crystal & space group & system & theory & remark & result \\
\hline
AgMgInSe$_{3}$ & Cm, no. 8 & holes & HSE06+SOC & - & (S²σ/τ)_max at T = 300 K 13 ×10¹⁰ W/(m K² s); (S²σ/τ)_max at T = 600 K 25 ×10¹⁰ W/(m K² s); (S²σ/τ)_max at T = 900 K 34 ×10¹⁰ W/(m K² s) \\
HfTi$_{2}$Ni$_{4}$As$_{4}$ & Pm, no. 6 & holes & HSE06+SOC & - & (S²σ/τ)_max at T = 300 K 2.1 ×10¹⁰ W/(m K² s); (S²σ/τ)_max at T = 600 K 4.1 ×10¹⁰ W/(m K² s); (S²σ/τ)_max at T = 900 K 3.7 ×10¹⁰ W/(m K² s) \\
CuN$_{3}$ & I4$_{1}$/amd, no. 141 & electrons & r²SCAN+SOC & The undoped crystal's own electrons and holes change the coefficient by 10 μV/K or more up to 10¹⁸ per cm³ at 900 K, and the second set's often at heavier doping and lower temperature too. Those values hang on the gap, and on giving electrons and holes the same relaxation time. r2SCAN usually makes a gap too narrow. HSE06 gives these bands a gap of 2.03 eV & max. power factor/τ (Seebeck magnitude ≥ 100 μV/K, T = 300 K) 13 ×10¹⁰ W/(m K² s) \\
Sr5(AsO4)3F & P63/m & holes & HSE06+SOC & The holes are so heavy that they may hop rather than move in bands, which the calculation assumes & (S²σ/τ)_max at T = 300 K 4.0 ×10¹⁰ W/(m K² s); (S²σ/τ)_max at T = 600 K 5.3 ×10¹⁰ W/(m K² s); (S²σ/τ)_max at T = 900 K 5.2 ×10¹⁰ W/(m K² s) \\
NaBrO3 & P213 & electrons & HSE06+SOC & - & (S²σ/τ)_max at T = 300 K 16 ×10¹⁰ W/(m K² s); (S²σ/τ)_max at T = 600 K 17 ×10¹⁰ W/(m K² s); (S²σ/τ)_max at T = 900 K 18 ×10¹⁰ W/(m K² s) \\
BaW$_{2}$TeO$_{9}$ & P2$_{1}$, no. 4 & holes & r²SCAN+SOC & The holes are so heavy that they may hop rather than move in bands, which the calculation assumes & (S²σ/τ)_max at T = 300 K 6.7 ×10¹⁰ W/(m K² s); (S²σ/τ)_max at T = 600 K 7.9 ×10¹⁰ W/(m K² s); (S²σ/τ)_max at T = 900 K 8.2 ×10¹⁰ W/(m K² s) \\
Ba2Ag2HfSe5 & C2/m & electrons & HSE06+SOC & - & (S²σ/τ)_max at T = 300 K 5.6 ×10¹⁰ W/(m K² s); (S²σ/τ)_max at T = 600 K 14 ×10¹⁰ W/(m K² s); (S²σ/τ)_max at T = 900 K 22 ×10¹⁰ W/(m K² s) \\
YAgMgTe$_{3}$ & P2$_{1}$/m, no. 11 & holes & r²SCAN+SOC & The undoped crystal's own electrons and holes change the coefficient by 10 μV/K or more up to 10¹⁸ per cm³ at 600 K and up to 10¹⁹ at 900 K, and the second set's often at heavier doping and lower temperature too. Those values, of which some even have their sign reversed, hang on the gap, and on giving electrons and holes the same relaxation time. r2SCAN usually makes a gap too narrow. HSE06 gives these bands a gap of 0.89 eV & (S²σ/τ)_max at T = 300 K 4.1 ×10¹⁰ W/(m K² s); (S²σ/τ)_max at T = 600 K 12 ×10¹⁰ W/(m K² s); (S²σ/τ)_max at T = 900 K 20 ×10¹⁰ W/(m K² s) \\
In2S3 & I41md & holes & r²SCAN+SOC & - & (S²σ/τ)_max at T = 300 K 12 ×10¹⁰ W/(m K² s); (S²σ/τ)_max at T = 600 K 21 ×10¹⁰ W/(m K² s); (S²σ/τ)_max at T = 900 K 24 ×10¹⁰ W/(m K² s) \\
CaLaGaO$_{4}$ & Pnma, no. 62 & electrons & HSE06+SOC & - & (S²σ/τ)_max at T = 300 K 2.8 ×10¹⁰ W/(m K² s); (S²σ/τ)_max at T = 600 K 7.8 ×10¹⁰ W/(m K² s); (S²σ/τ)_max at T = 900 K 14 ×10¹⁰ W/(m K² s) \\
BiGa$_{2}$OF$_{7}$ & Imm2, no. 44 & holes & r²SCAN+SOC & - & (S²σ/τ)_max at T = 300 K 32 ×10¹⁰ W/(m K² s); (S²σ/τ)_max at T = 600 K 43 ×10¹⁰ W/(m K² s); (S²σ/τ)_max at T = 900 K 44 ×10¹⁰ W/(m K² s) \\
monoclinic Ba$_{2}$TiO$_{4}$ & - & holes & r²SCAN+SOC & - & (S²σ/τ)_max at T = 300 K 5.4 ×10¹⁰ W/(m K² s); (S²σ/τ)_max at T = 600 K 7.8 ×10¹⁰ W/(m K² s) \\
Li$_{2}$MgBr$_{4}$ & Cmmm, no. 65 & electrons & r²SCAN+SOC & - & (S²σ/τ)_max at T = 300 K 2.4 ×10¹⁰ W/(m K² s); (S²σ/τ)_max at T = 600 K 6.6 ×10¹⁰ W/(m K² s); (S²σ/τ)_max at T = 900 K 14 ×10¹⁰ W/(m K² s) \\
Cu2HgSnTe2Se2 & C2 & electrons & r²SCAN+SOC & The undoped crystal's own electrons and holes change the coefficient by 10 μV/K or more up to 10¹⁹ per cm³ at 300 K, up to 10¹⁹ at 600 K and up to 10²⁰ at 900 K, and the second set's often at heavier doping and lower temperature too. Those values hang on the overlap, and on giving electrons and holes the same relaxation time. r2SCAN can close a real gap. HSE06 gives these bands a gap of 0.27 eV & max. power factor/τ (Seebeck magnitude ≥ 100 μV/K, T = 300 K) 3.2 ×10¹⁰ W/(m K² s); max. power factor/τ (Seebeck magnitude ≥ 100 μV/K, T = 600 K) 10 ×10¹⁰ W/(m K² s); max. power factor/τ (Seebeck magnitude ≥ 100 μV/K, T = 900 K) 19 ×10¹⁰ W/(m K² s) \\
BaLa$_{2}$O$_{4}$ & Cmcm, no. 63 & holes & r²SCAN+SOC & - & (S²σ/τ)_max at T = 300 K 26 ×10¹⁰ W/(m K² s); (S²σ/τ)_max at T = 600 K 37 ×10¹⁰ W/(m K² s); (S²σ/τ)_max at T = 900 K 37 ×10¹⁰ W/(m K² s) \\
Lu(OH)$_{2}$Cl & P2$_{1}$/m, no. 11 & electrons & HSE06+SOC & - & (S²σ/τ)_max at T = 300 K 4.2 ×10¹⁰ W/(m K² s); (S²σ/τ)_max at T = 600 K 12 ×10¹⁰ W/(m K² s); (S²σ/τ)_max at T = 900 K 23 ×10¹⁰ W/(m K² s) \\